DFT results

At the r²SCAN+rVV10, averaged at 300 K level, orthorhombic SnIBr (tin(II) bromide iodide) (space group Pnma) shows an average effective mass of holes of 1.298 m0.
At the r²SCAN+D4, averaged at 300 K level, beta-hafnium nitride iodide shows an average effective mass of holes of 0.72 m0.
At the r²SCAN+rVV10, averaged at 300 K level, monoclinic GaSe (gallium monoselenide) (space group C2/m) shows an average effective mass of holes of 0.87 m0. In the lab, GaSe (phase not stated) shows a hole mass of 0.5 m_e (density-of-states, approximate value, p-type, Hall constant).
According to r²SCAN, averaged at 300 K, hexagonal BeLiSb (space group P63mc) has an average effective mass of holes of 0.24 m0.
At the r²SCAN, averaged at 300 K level, rhombohedral In2TeSe (space group R3m) shows an average effective mass of holes of 0.34 m0.
According to r²SCAN+rVV10, averaged at 300 K, rhombohedral SnHfS3 (space group R-3) has an average effective mass of holes of 0.49 m0.
At the r²SCAN, averaged at 300 K level, rhombohedral Pb2BaO3 (space group R-3m) shows an average effective mass of holes of 0.44 m0.
At the r²SCAN, averaged at 300 K level, trigonal Ga4In2O9 (space group P-3c1) shows an average effective mass of holes of 4.12 m0.
At the r²SCAN+rVV10, averaged at 300 K level, CaGa2O2Se2 (space group P-3m1) shows an average effective mass of holes of 0.85 m0.
At the r²SCAN, averaged at 300 K level, rhombohedral SnAlCaN3 (space group R3m) shows an average effective mass of holes of 1.93 m0.
According to r²SCAN, averaged at 300 K, tetragonal BaBi2Ta2O9 (barium bismuth tantalate) (space group I4/mmm) has an average effective mass of holes of 2.79 m0.
According to a calculation of effective masses (r²SCAN on HSE06+D3's structure, without spin-orbit coupling), CdI2-type stannic selenide has an average effective mass of holes of 0.63 m0, a m*_DOS,e of 1.06 m0, a minimum directional electron effective mass of 0.29 m0, a largest principal value of the conduction-band effective mass tensor of 0.30 m0, an energy separation to the next conduction band at the CBM of 3.80 eV and a hole density-of-states effective mass of 2.80 m0. Experimentally, SnSe2 (P-3m1) has an electron mass of 0.4 m_e (single crystal, effective mass, n-type, uncertainty 0.2).
According to r²SCAN+U+rVV10, averaged at 300 K, Li2MnBr4 (space group Cmmm) has an average effective mass of holes of 1.63 m0.
At the a calculation of effective masses (r²SCAN on HSE06's structure, without spin-orbit coupling) level, rhombohedral GaScZnO4 (space group R3m) shows an average effective mass of holes of 2.49 m0, a m*_DOS,e of 0.37 m0, a minimum directional electron effective mass of 0.36 m0, a largest principal value of the conduction-band effective mass tensor of 0.40 m0, an energy separation to the next conduction band at the CBM of 2.07 eV and a hole density-of-states effective mass of 6.32 m0.
At the a calculation of effective masses (r²SCAN on HSE06+D3's structure, without spin-orbit coupling) level, orthorhombic Ga11Cu7S20 (space group P222) shows an average effective mass of holes of 1.30 m0, a m*_DOS,e of 0.25 m0, a minimum directional electron effective mass of 0.23 m0, a largest principal value of the conduction-band effective mass tensor of 0.31 m0, an energy separation to the next conduction band at the CBM of 0.76 eV and a hole density-of-states effective mass of 2.12 m0.
At the r²SCAN+rVV10, averaged at 300 K level, Cr2S3 (space group C2/m) shows an average effective mass of holes of 0.82 m0.
At the a calculation of effective masses (r²SCAN on HSE06's structure, without spin-orbit coupling) level, orthorhombic ZnCs4SbCl3 (space group Pmn21) shows an average effective mass of holes of 0.30 m0, a m*_DOS,e of 0.33 m0, a minimum directional electron effective mass of 0.14 m0, a largest principal value of the conduction-band effective mass tensor of 1.38 m0, an energy separation to the next conduction band at the CBM of 0.37 eV and a hole density-of-states effective mass of 0.64 m0.
According to r²SCAN+rVV10, averaged at 300 K, tetragonal ZnCdSi2Sb4 (space group I-4) has an average effective mass of holes of 0.30 m0.
According to r²SCAN, averaged at 300 K, orthorhombic ZrCuNaS3 (space group Cmcm) has an average effective mass of holes of 0.68 m0.
At the r²SCAN+rVV10, averaged at 300 K level, orthorhombic SiAsH (space group Cmc21) shows an average effective mass of holes of 1.40 m0.
At the r²SCAN+rVV10, averaged at 300 K level, trigonal Mn2MgSb2 (space group P-3m1) shows an average effective mass of holes of 0.86 m0.
According to a calculation of effective masses (r²SCAN on HSE06's structure, without spin-orbit coupling), rhombohedral Ga3O7As (space group R3m) has an average effective mass of holes of 5.65 m0, a m*_DOS,e of 0.30 m0, a minimum directional electron effective mass of 0.30 m0, a largest principal value of the conduction-band effective mass tensor of 0.31 m0, an energy separation to the next conduction band at the CBM of 3.81 eV and a hole density-of-states effective mass of 11.62 m0.
At the r²SCAN, averaged at 300 K level, trigonal ZnMgCaN2 (space group P3m1) shows an average effective mass of holes of 0.87 m0.
At the a calculation of effective masses (r²SCAN on HSE06's structure, without spin-orbit coupling) level, MgPt3O6 (space group Cmmm) shows an average effective mass of holes of 0.77 m0, a m*_DOS,e of 4.41 m0, a minimum directional electron effective mass of 1.40 m0, a largest principal value of the conduction-band effective mass tensor of 4.00 m0, an energy separation to the next conduction band at the CBM of 0.51 eV and a hole density-of-states effective mass of 4.36 m0.